crystal & space group & theory & result \\
\hline
Ba₃Fe₂Sc₂P₂O₅ & I4/mmm & r2SCAN & G-modulus 55 GPa; Young's modulus (Y) 137 GPa \\
Y₂ThGe₄Si₈O₄ & R3̄m & r2SCAN & G-modulus 68 GPa; Young's modulus (Y) 168 GPa \\
InBS2 & R-3m & r2SCAN & G-modulus 11.0 GPa; Young's modulus (Y) 27.7 GPa; Poisson's ratio 0.27; mass density 3.77 g cm⁻³; bulk modulus of elasticity 19.1 GPa; universal anisotropic index 4.1 \\
ScPSe₄ & P1̄ & r2SCAN+rVV10 & G-modulus 13.8 GPa; Young's modulus (Y) 34.3 GPa; Poisson's ratio 0.25; mass density 4.30 g cm⁻³; bulk modulus of elasticity 19.9 GPa; universal anisotropic index 3.2 \\
YPdCu4 & F-43m & r2SCAN & G-modulus 45.9 GPa; Young's modulus (Y) 123 GPa; Poisson's ratio 0.34; mass density 8.65 g cm⁻³; bulk modulus of elasticity 132 GPa; universal anisotropic index 0.01 \\
C8H9F8N4NiSb & P4/nmm & r2SCAN+rVV10 & G-modulus 10.2 GPa; Young's modulus (Y) 28.5 GPa; Poisson's ratio 0.39; mass density 2.68 g cm⁻³; bulk modulus of elasticity 42.8 GPa; universal anisotropic index 13 \\
CdZn2Te3 & Imm2 & r2SCAN & G-modulus 21 GPa; Young's modulus (Y) 54 GPa \\
FePt2Au & P4/mmm & r2SCAN & G-modulus 52.4 GPa; Young's modulus (Y) 145 GPa; Poisson's ratio 0.38; mass density 17.5 g cm⁻³; bulk modulus of elasticity 201 GPa; universal anisotropic index 0.56 \\